Computed values

PET-MAD-S 1.6 (machine-learned potential) run on Nb₃Te (Pm-3n, no. 223) finished: formation energy = -0.24 eV/atom
r2SCAN run on Zn₁₇In₂ (R-3m, no. 166) finished: spectral width of the hyperbolic regime = 0.00 eV, mean interband ε″ (800–2500 nm) = 93
r2SCAN+rVV10 run on Ba₃PtAs₄ (Immm, no. 71) finished: shear modulus μ = 22.7 GPa, Young's modulus = 59.4 GPa, Poisson coefficient = 0.31, density = 6.30 g/cm³, bulk modulus (K) = 51.9 GPa, A^U = 0.44
HSE06 run on Zr₅Sb₃Se (P6₃/mcm, no. 193), neutral Zr-site vacancy (5-fold site), vs. pure elements, 36 atoms/cell (remark: doubtful: it includes the strain energy of another functional's geometry) finished: ΔEf = 1.17 eV